## monoclinic Sr2ZnAl3 (space group Cm)
r²SCAN results
cell volume (12 atoms): 295.8 Å³

## Zr(HPO4)2 (space group I41cd)
r²SCAN results
cell volume (104 atoms): 1388 Å³
volume per atom: 13.35 Å³

## tetragonal barium diselenide (space group I4/mcm)
HSE06 results
cell volume: 378.2 Å³
number of formula units Z: 4

## tetragonal Na3CdH5 (space group I4/mcm)
mBEEF results
cell volume (Z = 4): 502.1 Å³